DFT results

HSE run on RbMoTeO6 (P-31m) (remark: another spin order may be lower) finished: magnetic moment per formula unit = 0.56 μB
PBEsol+SOC run on Co2BaF6 (P-31m, no. 162) finished: net moment = 5.99 μB/formula unit